Computed values

r2SCAN meta-GGA gives Zr3Hg in Pm-3n (remark: metallic, and in good metals electrons carry most of the heat) an electronic thermal conductivity by Wiedemann Franz at 300 K of 26 W/(m K), a bulk over shear modulus of 1.73, a longitudinal sound speed of 4.64 km/s, a transverse sound speed of 2.65 km/s, a mean sound speed of 2.94 km/s, a Debye temperature of 314 K and a minimum lattice thermal conductivity of 0.71 W/(m K).